Hf4SnC2S [P-6m2, hexagonal] by r2SCAN → electric field gradient V_zz at Sn -28.1 ×10²¹ V/m², electric field gradient asymmetry η at the tin nucleus 0.00, electric field gradient V_zz at C 0.33 ×10²¹ V/m², electric field gradient asymmetry η at the carbon nucleus 0.00, electric field gradient V_zz at S 3.33 ×10²¹ V/m², electric field gradient asymmetry η at the sulfur nucleus 0.00
Ni2RhCu [P4/mmm, tetragonal] by r2SCAN → electric field gradient V_zz at Ni -0.96 ×10²¹ V/m², electric field gradient asymmetry η at the nickel nucleus 0.00, magnitude of the Ni quadrupole coupling constant 3.77 MHz, highest nuclear quadrupole resonance frequency of nickel 1.88 MHz, electric field gradient V_zz at Rh -1.42 ×10²¹ V/m², electric field gradient asymmetry η at the rhodium nucleus 0.00
Cr5MnSi2 [P-4m2] by r2SCAN → electric field gradient V_zz at Mn 0.68 ×10²¹ V/m², electric field gradient asymmetry η at the manganese nucleus 0.25, magnitude of the Mn quadrupole coupling constant 5.45 MHz, highest nuclear quadrupole resonance frequency of manganese 1.62 MHz, electric field gradient V_zz at Si 0.53 ×10²¹ V/m², electric field gradient asymmetry η at the silicon nucleus 0.84
CH5N5O [Fdd2, orthorhombic] by r2SCAN+rVV10 → electric field gradient V_zz at C -1.57 ×10²¹ V/m², electric field gradient asymmetry η at the carbon nucleus 0.98, electric field gradient V_zz at O 13.1 ×10²¹ V/m², electric field gradient asymmetry η at the oxygen nucleus 0.60, magnitude of the O quadrupole coupling constant 8.12 MHz, highest nuclear quadrupole resonance frequency of oxygen 2.29 MHz
FrGa(SO4)2 [P-3, trigonal] by r2SCAN → electric field gradient V_zz at Fr 4.96 ×10²¹ V/m², electric field gradient asymmetry η at the francium nucleus 0.00, electric field gradient V_zz at Ga 0.016 ×10²¹ V/m², electric field gradient asymmetry η at the gallium nucleus 0.00, magnitude of the Ga quadrupole coupling constant 0.066 MHz, highest nuclear quadrupole resonance frequency of gallium 0.033 MHz
BaAg5In7 [Imm2] by r2SCAN → electric field gradient V_zz at Ba 1.66 ×10²¹ V/m², electric field gradient asymmetry η at the barium nucleus 0.76, magnitude of the Ba quadrupole coupling constant 9.48 MHz, highest nuclear quadrupole resonance frequency of barium 5.17 MHz
ordered Mg0.5Zn0.5Zr [Cm, monoclinic] by r2SCAN → electric field gradient V_zz at Mg -1.19 ×10²¹ V/m², electric field gradient asymmetry η at the magnesium nucleus 0.11, magnitude of the Mg quadrupole coupling constant 5.71 MHz, highest nuclear quadrupole resonance frequency of magnesium 1.71 MHz, electric field gradient V_zz at Zn -4.10 ×10²¹ V/m², electric field gradient asymmetry η at the zinc nucleus 0.14
Ag3IrI2Cl6 [C2/m, monoclinic] by r2SCAN+rVV10 → electric field gradient V_zz at I -43.2 ×10²¹ V/m², electric field gradient asymmetry η at the iodine nucleus 0.59, magnitude of the I quadrupole coupling constant 718 MHz, highest nuclear quadrupole resonance frequency of iodine 203 MHz
Au7GeBi2 [P-4m2] by r2SCAN → electric field gradient V_zz at Ge 3.16 ×10²¹ V/m², electric field gradient asymmetry η at the germanium nucleus 0.00, magnitude of the Ge quadrupole coupling constant 15.0 MHz, highest nuclear quadrupole resonance frequency of germanium 2.50 MHz, electric field gradient V_zz at Bi -13.0 ×10²¹ V/m², electric field gradient asymmetry η at the bismuth nucleus 0.29
C24H38Br2NiO2P2 [P-1, triclinic] by r2SCAN+rVV10 → electric field gradient V_zz at Ni -13.1 ×10²¹ V/m², electric field gradient asymmetry η at the nickel nucleus 0.44, magnitude of the Ni quadrupole coupling constant 51.3 MHz, highest nuclear quadrupole resonance frequency of nickel 26.5 MHz, electric field gradient V_zz at P 12.6 ×10²¹ V/m², electric field gradient asymmetry η at the phosphorus nucleus 0.58
NaNd2RuO6 [P21/c] by r2SCAN → electric field gradient V_zz at Na 0.57 ×10²¹ V/m², electric field gradient asymmetry η at the sodium nucleus 0.77, magnitude of the Na quadrupole coupling constant 1.44 MHz, highest nuclear quadrupole resonance frequency of sodium 0.787 MHz, electric field gradient V_zz at Ru 2.03 ×10²¹ V/m², electric field gradient asymmetry η at the ruthenium nucleus 0.23
La6SnS4 [Cmcm] by r2SCAN+rVV10 → electric field gradient V_zz at Sn -10.2 ×10²¹ V/m², electric field gradient asymmetry η at the tin nucleus 0.04
Bi7ScTi6O24 [P1, triclinic] by r2SCAN → electric field gradient V_zz at Sc -3.16 ×10²¹ V/m², electric field gradient asymmetry η at the scandium nucleus 0.70, magnitude of the Sc quadrupole coupling constant 16.8 MHz, highest nuclear quadrupole resonance frequency of scandium 3.42 MHz
Cs2PbNp3S8 [R3m, rhombohedral] by r2SCAN+rVV10 → electric field gradient V_zz at Pb -6.70 ×10²¹ V/m², electric field gradient asymmetry η at the lead nucleus 0.02
MgV3O(PO4)3 [P21] by r2SCAN+U → electric field gradient V_zz at Mg -0.53 ×10²¹ V/m², electric field gradient asymmetry η at the magnesium nucleus 0.51, magnitude of the Mg quadrupole coupling constant 2.55 MHz, highest nuclear quadrupole resonance frequency of magnesium 0.730 MHz
K3Cr3TaSe8 [R-3m, rhombohedral] by r2SCAN+rVV10 → electric field gradient V_zz at K -2.29 ×10²¹ V/m², electric field gradient asymmetry η at the potassium nucleus 0.62, magnitude of the K quadrupole coupling constant 3.34 MHz, highest nuclear quadrupole resonance frequency of potassium 1.77 MHz, electric field gradient V_zz at Cr -2.31 ×10²¹ V/m², electric field gradient asymmetry η at the chromium nucleus 0.02